First-principles data

We ran r²SCAN on CsRbPdF4 [Pmmm, #47] and found that its shortest Pd–F bond length is 1.97 Å, its shortest Rb–F bond length is 2.92 Å and its shortest Cs–F bond length is 3.07 Å.
We ran r²SCAN on zirconium(IV) nitride [R-3m, #166] and found that its shortest Zr–N bond length is 2.05 Å.
When Mn3Pd5Sn2 [R-3m, #166] is calculated with r²SCAN, the shortest Mn–Pd bond length is 2.65 Å and the shortest Pd–Sn bond length is 2.74 Å.
We ran r2SCAN+rVV10 on C10H16CaCuO10 [P-1, #2] and found that its shortest H–O bond length is 0.97 Å, its shortest H–C bond length is 1.09 Å, its shortest C–O bond length is 1.23 Å, its shortest C–C distance is 1.52 Å, its shortest Cu–O bond length is 1.91 Å and its shortest Ca–O bond length is 2.33 Å.
We ran r²SCAN on NdPdGa [Pnma] and found that its shortest Pd–Ga bond length is 2.64 Å and its shortest Nd–Pd bond length is 2.95 Å.
We ran r²SCAN on PtAgAu14 [Amm2, #38] and found that its shortest Ag–Au bond length is 2.87 Å, its shortest Au–Au distance is 2.87 Å and its shortest Pt–Au bond length is 2.88 Å.
When Na2Cr3Cl8 [C2/m, #12] is calculated with r2SCAN+U+rVV10, the shortest Cr–Cl bond length is 2.39 Å and the shortest Na–Cl bond length is 2.76 Å.
We ran r2SCAN+rVV10 on (H3O)Cl·5H2O [Pbcm, #57] and found that its shortest O–H bond length is 0.97 Å and its shortest H–Cl bond length is 2.17 Å.
We ran r2SCAN+rVV10 on PbLa2Br8 [C2/m] and found that its shortest La–Br bond length is 2.95 Å and its shortest Pb–Br bond length is 2.99 Å.
We ran r2SCAN+rVV10 on C3HI2NS [P21/c, #14] and found that its shortest C–H bond length is 1.08 Å, its shortest C–N bond length is 1.30 Å, its shortest C–C distance is 1.37 Å, its shortest C–S bond length is 1.72 Å and its shortest C–I bond length is 2.07 Å.
When La2NiSnO6 [R-3, #148] is calculated with r2SCAN+U, the shortest Sn–O bond length is 2.05 Å, the shortest Ni–O bond length is 2.07 Å and the shortest La–O bond length is 2.38 Å.
We ran r²SCAN on cadmium metavanadate [Pbcn, #60] and found that its shortest V–O bond length is 1.65 Å and its shortest Cd–O bond length is 2.22 Å.
We ran r²SCAN on NaLiNb2O4 [P-3m1, #164] and found that its shortest Li–O bond length is 2.12 Å, its shortest Nb–O bond length is 2.14 Å and its shortest Na–O bond length is 2.31 Å.
When VPS4 [C2/m, #12] is calculated with r2SCAN+rVV10, the shortest P–S bond length is 2.03 Å and the shortest V–S bond length is 2.39 Å.
When Cs2NaAmI6 [Fm-3m, #225] is calculated with r2SCAN+rVV10, the shortest Am–I bond length is 3.05 Å, the shortest Na–I bond length is 3.06 Å and the shortest Cs–I bond length is 4.32 Å.
We ran r2SCAN+U+rVV10 on PbV2Cl6 [P-31m] and found that its shortest V–Cl bond length is 2.49 Å and its shortest Pb–Cl bond length is 2.89 Å.
When Mg2Mn3O8 [R-3m] is calculated with r2SCAN+U, the shortest Mn–O bond length is 1.90 Å and the shortest Mg–O bond length is 2.05 Å.
When Ca2MgCr2O8·2H2O [P-1] is calculated with r2SCAN+U, the shortest O–H bond length is 1.00 Å, the shortest Cr–O bond length is 1.66 Å, the shortest Mg–O bond length is 2.03 Å and the shortest Ca–O bond length is 2.35 Å.
When Rb8Au2O3 [C2/m] is calculated with r2SCAN+rVV10, the shortest Rb–O bond length is 2.67 Å and the shortest Rb–Au bond length is 3.39 Å.
When Sr2BiTaO6 [P4mm] is calculated with r²SCAN, the shortest Ta–O bond length is 1.85 Å, the shortest Bi–O bond length is 2.22 Å and the shortest Sr–O bond length is 2.56 Å.
We ran r²SCAN on KAmHP3O10 [P-1, #2] and found that its shortest H–O bond length is 1.01 Å, its shortest P–O bond length is 1.49 Å, its shortest Am–O bond length is 2.37 Å and its shortest K–O bond length is 2.70 Å.
When (H3O)Al(H5O2)F5·2H2O [Pc, #7] is calculated with r2SCAN+rVV10, the shortest O–H bond length is 0.98 Å, the shortest H–F bond length is 1.52 Å and the shortest Al–F bond length is 1.79 Å.
When CsLiTiS3 [Cmcm, #63] is calculated with r²SCAN, the shortest Ti–S bond length is 2.18 Å, the shortest Li–S bond length is 2.50 Å and the shortest Cs–S bond length is 3.39 Å.
When K2Hg3Br8 [C2/m] is calculated with r2SCAN+rVV10, the shortest Hg–Br bond length is 2.47 Å and the shortest K–Br bond length is 3.24 Å.